Computed values

crystal & symmetry & method & remark & result \\
\hline
film of CuSe₂ (101) [Pnnm] on CdZnTe₂ (100) [P-4m2] [zincblende (110)], fit 4 & - & r²SCAN+rVV10 & this method failed a lab check: work of separation & interfacial work of separation 0.387 J m-2 \\
BaAgAl & P2₁/c & r2SCAN & - & reflectance at 450 nm 44 %; reflectance at 550 nm 55 %; reflectance at 633 nm 55 %; reflectance at 650 nm 55 % \\
Sc4Rh4TeS3 & P-43m & rev-vdW-DF2 & doubtful: it includes the strain energy of another functional's geometry & formation enthalpy -1.0 eV atom⁻¹ \\
Ir4CuAuZn6 & C2/m & PBEsol & doubtful: it relaxed to a cell whose proportions differ from the given one's by over 8% & volume per atom 14 Å³ per atom \\
AgVO3 & P21/m & r2SCAN & - & Vzz at the Ag nucleus -8.88 ×10²¹ V/m²; asymmetry parameter η of the Ag EFG tensor 0.25; Vzz at the V nucleus 1.38 ×10²¹ V/m²; asymmetry parameter η of the V EFG tensor 0.78; absolute value of the nuclear quadrupole coupling constant of vanadium 1.73 MHz; V NQR frequency ν_NQR (highest line) 0.348 MHz \\
CuFeP2O7 & P1 & r²SCAN+U & - & mean Bader charge on copper atoms 1.21 e; mean Bader charge on iron atoms 1.70 e; mean Bader charge on phosphorus atoms 3.90 e; mean Bader charge on oxygen atoms -1.53 e \\
TlZnVF₆ & Imma & r²SCAN+U & - & mean Bader charge on thallium atoms 0.92 e; mean Bader charge on zinc atoms 1.54 e; mean Bader charge on vanadium atoms 2.13 e; mean Bader charge on fluorine atoms -0.76 e \\
La₃SbTe₂ & C2/c & r²SCAN+rVV10 & - & bulk modulus K 59 GPa \\
Cu₃GeO₅ & P-1 & HSE06 & - & maximum on-site magnetic moment 0.73 μB; spontaneous magnetization 0.00 T; energetic preference for ferromagnetism over the lowest-lying alternative ordering -31 meV per magnetic atom \\
LiMnPt₂Sn₂ & P-4m2 & SevenNet-l3i5 (machine-learned potential) & - & bulk modulus K 86 GPa \\
FeNi₇ & Fm-3m & HSE06 & doubtful: the cell isn't fully relaxed & computed Eg 0.0 eV \\
SrLaAgTe₃ & C2/m & r²SCAN+rVV10 & - & ΔE_hull 62 meV/atom; cohesive energy 4.25 eV atom⁻¹; crystallographic density Dx 5.94 g/cm^3; SOC-corrected formation energy -1.431 eV atom⁻¹ \\